Computed values

Na3Sc2TiTe6 [C2/m] was studied in HSE, where its calculated minimum direct band gap equals 1.27 eV and its calculated band gap with SOC equals 1.08 eV.

K2AgCl2F2 [Cmce] was studied in HSE, where its calculated minimum direct band gap equals 1.96 eV.